r2SCAN+rVV10 predicts that amorphous B55C35N10 (at.%, density 3.082 g/cm³) (remark: a learned potential made the glass) has a Young's modulus of 567 GPa, a mean coordination of 4.63, a mean bond length of 1.627 Å, a formation energy of 0.220 eV/atom and a pressure of 28 GPa.